calcite-type AlBO3 (space group R-3c) by r2SCANh -> unit cell volume (hexagonal axes, Z = 6) 235.5 Å³
PdSiAs (space group F-43m, no. 216) by PBE -> unit cell volume 222.0 Å³, number of atoms in the cell 12, volume per atom 18.50 Å³
tin diselenide (space group R-3m, no. 166) by LDA -> unit cell volume (hexagonal axes) 228.1 Å³, number of atoms in the cell 9
Cs2Hg3Zr2S8 (space group P-1, no. 2) by r2SCAN+rVV10 -> unit cell volume (15 atoms) 432.1 Å³